With r2SCAN, we obtain for a (0 0 1) slab of intermetallic Au₃Ag₂In₂ in C2/m (slab thickness = 13.2 Å) (remark: doubtful: it includes the strain energy of another functional's geometry) a surface energy σ of 0.77 J m-2.

Calculations on a (101̄1) slab of lithium calcium neodymium fluoride (LiCaNdF₆) in P3 with r2SCAN yield a surface energy σ of 0.70 J m-2.

Calculations on a (0001) slab of barium scandium telluride (Ba₃ScTe₅) in P6₃/mcm (terminated by a half layer of ScTe₂, with Ba₃Te₃ beneath) with r2SCAN+rVV10 yield a surface energy σ of 0.64 J m-2.

Calculations on a (1 1 1) slab of intermetallic Ti₂Sn₃ in Cmce with r2SCAN yield a surface energy σ of 1.05 J m-2.

Calculations on a (1 0 1) slab of ZrCuSiAs-type AsLaOZn (La-terminated, with ZnO beneath) with r2SCAN yield a surface energy σ of 0.85 J m-2.

With PBEsol+SOC, we obtain for a (1 0 0) slab of neodymium nickel antimonide (NdNi₂Sb₂) in P4/nmm (slab thickness = 4.4 Å) a surface energy σ of 0.85 J m-2.

Calculations on a (1 1 0) slab of intermetallic ScFe₄Al in F4̄3m (terminated by a half layer of Fe, with ScFe₂Al beneath) with r2SCAN yield a surface energy σ of 1.98 J m-2.

Calculations on the (110) surface of Pd5Sn2 in Ibam with r2SCAN yield a surface energy σ of 1.12 J m-2.

Calculations on a (202̄1) slab of uranium boride (UB₂) in P6/mmm with r2SCAN yield a surface energy σ of 2.76 J m-2.

Calculations on a (1 0 0) slab of O₇Sb₂Se₂ in Imm2 with r2SCAN+rVV10 yield a surface energy σ of 0.15 J m-2.

Calculations on the (100) surface of LaRhPdP2 in P4/nmm (8.4 Å film) with rVV10 (remark: doubtful: it includes the strain energy of another functional's geometry) yield a surface energy σ of 1.28 J m-2.

With HSE06, we obtain for the (10-10) surface of In5AlAs6 in P31m (12.7 Å film) a surface energy σ of 0.48 J m-2.

With r2SCAN, we obtain for the (331) surface of NaSbO3 in Fd-3m (remark: may be polar) a surface energy σ of 1.48 J m-2.

Calculations on a (101̄1) slab of scandium selenide (ScSe) in P6₃/mmc with r2SCAN yield a surface energy σ of 1.00 J m-2.

With r2SCAN, we obtain for a (011̄1) slab of intermetallic Ce₂Co₁₅Ga₂ in R3̄m a surface energy σ of 1.97 J m-2.

With r2SCAN+rVV10, we obtain for the (0001) surface of Ca2(O2)Cl2 in P-3m1 a surface energy σ of 0.09 J m-2.

Calculations on a (0 0 1) slab of barium zinc oxide (BaZnO₂) in Pbca with r2SCAN+rVV10 yield a surface energy σ of 0.69 J m-2.

With r2SCAN, we obtain for a (0 1 3) slab of intermetallic MgCu₆Ga₆ in Immm a surface energy σ of 1.08 J m-2.

Calculations on a (0 0 1) slab of C₈Hf₁₅N₈Pt in P1 with PBEsol yield a surface energy σ of 2.05 J m-2.

Calculations on a (101̄0) slab of thorium ruthenium antimonide (Th₅RuSb₃) in P6₃/mcm with r2SCAN+rVV10 yield a surface energy σ of 1.07 J m-2.

Calculations on the (111) surface of Ni2TiSn in Fm-3m (no spin) with PBEsol yield a surface energy σ of 1.87 J m-2.

Calculations on a (0001) slab of intermetallic Pt₃InSn in R3̄m with r2SCAN yield a surface energy σ of 0.90 J m-2.

Calculations on a (3 1 0) slab of sigma-phase Al₄Ta₁₁ with r2SCAN yield a surface energy σ of 2.59 J m-2.

Calculations on a (1 0 0) slab of AlAs₂GaSi₂ in Pmn2₁ with r2SCAN+rVV10 yield a surface energy σ of 1.18 J m-2.

Calculations on a (2 1 1) slab of alpha-Ta (terminated by a half layer of Ta, with Ta beneath) with r2SCAN yield a surface energy σ of 2.86 J m-2. Measurements on Ta (bcc, Im-3m) find a mean surface energy of 2.9 J/m² (best value, extrapolated to 0 K).

Calculations on the (331) surface of Tl2Ir2O7 in Fd-3m with r2SCAN yield a surface energy σ of 1.29 J m-2.

Calculations on a (213̄1) slab of F₃NO in R3m with r2SCAN+rVV10 yield a surface energy σ of 0.06 J m-2.

With r2SCAN, we obtain for a (112̄0) slab of magnesium scandium aluminum oxide (MgScAlO₄) in R3m (MgScAlO₄-terminated, with MgScAlO₄ beneath) a surface energy σ of 1.41 J m-2.

Calculations on a (0 0 1) slab of lithium nickel oxide (LiNiO₂) in C2/m with r2SCAN+U+rVV10 (remark: may be polar) yield a surface energy σ of 1.87 J m-2.

With r2SCAN+rVV10, we obtain for a (0 1 2) slab of barium strontium bismuth fluoride (Ba₆SrBi₃F₈) in Pbam a surface energy σ of 0.66 J m-2.

Calculations on a (1 1 0) slab of AsMgPSi in Cc with r2SCAN yield a surface energy σ of 0.99 J m-2.

Calculations on a (0001) slab of intermetallic Fe₄Co₃ in R3̄m (slab thickness = 11.3 Å) with r2SCAN+rVV10 yield a surface energy σ of 2.95 J m-2.